Calculated properties

Calculations on monoclinic Zn3SeS2 (space group Cc) with r2SCANh yield an ε(0) of 9.
With DFT (PBEsol), we obtain for trigonal Y2ZnGa3 (space group P3m1) a frequency of the lowest Γ-point optical mode (negative values denote imaginary frequencies) of 85.24 cm-1, a phonon-limited basal-plane resistivity at 300 K of 83.66 μΩ cm, a phonon contribution to the c-axis resistivity at 300 K of 206.5 μΩ cm, an electron-phonon mass enhancement parameter λ of 1.463 and an electronic mean free path ℓ at 300 K of 2.273 nm.
Calculations on tetragonal YRhBN (space group P4/nmm) with DFT (r2SCAN) yield a small-sphere absorption in water over the 400–700 nm range of 18 μm²/μm³ and a small-sphere absorption in water over the 700–1350 nm range of 8.6 μm²/μm³.
Calculations on Y3PtCd2 (space group P-3m1) with rev-vdW-DF2 yield an electronic DOS in a window of about ±0.2 eV centered on the Fermi energy of 0.633 states/eV per atom.
With hybrid DFT (HSE06), we obtain for tetragonal BaAgCuSb2 (space group P4/nmm) (remark: without LO-TO splitting) a highest optical phonon frequency at Γ of 167 cm-1.
Calculations on the (001) orthorhombic HfPdSi surface (space group Pnma) (11.3 Å thick) with hybrid DFT (HSE06) yield an E_vac − EF of 3.9 eV.
Calculations on orthorhombic VNiGe (space group Pnma) with DFT (r2SCAN) yield an average on-site plus induced spin moment μs per V of 1.87 μ_B.
With r2SCAN+rVV10, we obtain for triclinic Tl3HgNp3S8 (space group P-1) a magnetic polarization J of 0.28 T.
Calculations on triclinic C10H24ClGaN2O2 (space group P-1) with DFT (r2SCAN) yield a r²SCAN energy gap without spin-orbit interaction of 5.28 eV.
Calculations on orthorhombic dirubidium trisulfide (Rb2S3) (space group Cmc2_1) with r2SCAN and r2SCAN+rVV10 (remark: signs depend on the cell's orientation) yield a lattice contribution to the linear electro-optic coefficient r33 of -0.03 pm/V, a lattice contribution to the linear electro-optic coefficient r51 of 0.51 pm/V, a lattice contribution to the linear electro-optic coefficient r13 of 0.31 pm/V, a lattice contribution to the linear electro-optic coefficient r42 of 0.52 pm/V and a lattice contribution to the linear electro-optic coefficient r23 of 0.09 pm/V.
Calculations on Cs2SeI4 (space group I4/mmm) with r2SCAN+rVV10 yield a volume of 50 Å³/atom.
With HSE06 + spin-orbit coupling, we obtain for p-type carriers in NaTl-type lithium aluminide a maximum power factor divided by relaxation time at 300 K of 4.5 ×10¹⁰ W/(m K² s), a maximum power factor divided by relaxation time at 600 K of 14 ×10¹⁰ W/(m K² s) and a maximum power factor divided by relaxation time at 900 K of 19 ×10¹⁰ W/(m K² s).
With r2SCAN+rVV10 shifted to the HSE06 gap, we obtain for C12H16Cl2N4O5 (space group P-1) a long-wavelength limit of the optical refractive index n∞ of 1.77, a high-frequency relative permittivity of 3.15, a real part of the complex refractive index at 589 nm of 1.83, a long-wavelength Δn of 0.420, a Δn(589 nm) of 0.482 and an Abbe number (νd) of 17.
Calculations on triclinic MnCrO3 (space group P-1) with DFT (r2SCAN) yield an average on-site plus induced spin moment μs per Mn of 3.9 μ_B and an average on-site plus induced spin moment μs per Cr of 2.83 μ_B.
Calculations on orthorhombic Cu2CdGeSe2S2 (space group Fmm2) with r2SCAN + spin-orbit coupling (remark: The undoped crystal's own electrons and holes change the coefficient by 10 μV/K or more up to 10¹⁸ per cm³ at 600 K and up to 10¹⁹ at 900 K, and the second set's often at heavier doping and lower temperature too. Those values, of which some even have their sign reversed, hang on the gap, and on giving electrons and holes the same relaxation time. r2SCAN usually makes a gap too narrow. HSE06 gives these bands a gap of 1.19 eV) yield an intrinsic Seebeck coefficient at 300 K of -594 μV/K, an intrinsic Seebeck coefficient at 600 K of -274 μV/K and an intrinsic Seebeck coefficient at 900 K of -177 μV/K.
With DFT (r2SCAN), we obtain for orthorhombic BaIn2Sn6 (space group Immm) a Ba 5d contribution to N(EF) in states per eV per Ba atom of 0.41, an In 5s contribution to N(EF) in states per eV per In atom of 0.15, an In 5p contribution to N(EF) in states per eV per In atom of 0.23, a Sn 5s contribution to N(EF) in states per eV per Sn atom of 0.096 and a Sn 5p contribution to N(EF) in states per eV per Sn atom of 0.33.